With DFT (r2SCAN), we obtain for Ca3MgV2O9 [P-3c1] a unit cell volume (30 atoms) of 328.8 Å³ and a volume per atom of 10.96 Å³.

With r²SCAN+rVV10, we obtain for Al4SbAs3 [P-43m] a unit cell volume of 194.1 Å³ and a number of formula units Z of 1.

With PET-OMat-S (machine-learned potential), we obtain for FeAs2 [Pnnm] a unit cell volume (6 atoms) of 91.84 Å³ and a volume per atom of 15.31 Å³.

Calculations on antiperovskite Ni3InN with r²SCAN+rVV10 yield a unit cell volume of 55.95 Å³ and a number of atoms in the cell of 5.

Calculations on TlTaN2Br6 [Cm] with r²SCAN+rVV10 yield a unit cell volume (20 atoms) of 558.4 Å³ and a volume per atom of 27.92 Å³.

Calculations on AlCrO2 [R-3m] with DFT (r2SCAN) yield a unit cell volume (hexagonal axes) of 124.4 Å³ and a number of formula units Z of 3.

Calculations on ordered In0.5Ga0.5MoO4 [P-3m1] with BLYP yield a unit cell volume (12 atoms) of 223.2 Å³.

With rev-vdW-DF2, we obtain for InGaAlN3 [P2_1] a unit cell volume (Z = 2) of 151.3 Å³.

With r²SCAN+D3(BJ)-ATM, we obtain for Hg3S2Se [P6_3mc] a unit cell volume (Z = 2) of 322.5 Å³.

Calculations on Mg3Pd6AgAu2 [C2/m] with r²SCAN+D3(BJ) yield a unit cell volume of 372.0 Å³, a number of atoms in the cell of 24 and a volume per atom of 15.50 Å³.

Calculations on Y2(AsO4)(PO4) [I-4m2] with DFT (r2SCAN) yield a unit cell volume of 301.2 Å³ and a number of atoms in the cell of 24.

With PET-OMat-S+D3(BJ) (machine-learned potential), we obtain for Mg2Zn3CdS2Se4 [P1] a unit cell volume of 281.8 Å³ and a number of formula units Z of 1.

Calculations on YScInN3 [C2/m] with PET-OMat-S (machine-learned potential) yield a unit cell volume (24 atoms) of 315.4 Å³.

With DFT (PBE), we obtain for wurtzite zinc monosulfide [P6_3mc] a unit cell volume (4 atoms) of 80.81 Å³.

Calculations on YBiC3N6 [R3c] with hybrid DFT (HSE06) yield a unit cell volume (hexagonal axes) of 1118 Å³ and a number of formula units Z of 6.

Calculations on Cr5Al2CN2 [R-3m] with DFT (PBEsol) (remark: not the ground state) yield a unit cell volume (hexagonal axes, Z = 3) of 309.1 Å³.

Calculations on pyrite-type osmium ditelluride with DFT (r2SCAN) yield a unit cell volume of 267.2 Å³ and a number of formula units Z of 4.

With DFT (r2SCAN), we obtain for ThTcCoSi2 [Cccm] a unit cell volume of 333.2 Å³, a number of atoms in the cell of 20 and a volume per atom of 16.66 Å³.

With rev-vdW-DF2, we obtain for Si2C3 [R3m] a unit cell volume (hexagonal axes, 30 atoms) of 288.6 Å³ and a volume per atom of 9.621 Å³.

With DFT (r2SCAN), we obtain for AlIn3NP3 [Cm] a unit cell volume of 340.9 Å³ and a number of formula units Z of 2.

Calculations on Ge3As4 [P63/m] with DFT (PBEsol) yield a unit cell volume of 368.1 Å³ and a number of formula units Z of 2.

Calculations on CsKGaCl5 [Imm2] with DFT (r2SCAN) yield a unit cell volume (Z = 2) of 517.7 Å³ and a volume per atom of 32.35 Å³.

Calculations on HfTiO2 [Imm2] with r²SCAN+U yield a unit cell volume of 87.12 Å³ and a number of formula units Z of 2.

Calculations on PtTe [R-3m] with DFT (r2SCAN) yield a unit cell volume (hexagonal axes, 12 atoms) of 283.4 Å³.

With DFT (PBEsol), we obtain for Y4RuCo [I422] a unit cell volume (Z = 2) of 274.9 Å³.

With r²SCAN+rVV10, we obtain for ε-elemental iron a unit cell volume of 19.62 Å³ and a number of atoms in the cell of 2.

With TPSS, we obtain for NaLiTa2S4 [P-3m1] a unit cell volume of 134.0 Å³ and a number of formula units Z of 1.

Calculations on Sr2TiNbO6 [P4/mmm] with PET-OMat-S (machine-learned potential) yield a unit cell volume of 130.1 Å³ and a number of formula units Z of 1.

With r²SCAN+rVV10, we obtain for CsYZr3N5 [P6_3mc] a unit cell volume (Z = 2) of 290.8 Å³.

Calculations on CrCoGe [P6_3/mmc] with DFT (PBE) yield a unit cell volume (6 atoms) of 75.12 Å³.

Calculations on FeCo3Ni [R3m] with DFT (r2SCAN) yield a unit cell volume (hexagonal axes, 15 atoms) of 164.6 Å³.

With SCAN+rVV10, we obtain for Na2InGaTe4 [I-42m] a unit cell volume of 566.9 Å³ and a number of formula units Z of 2.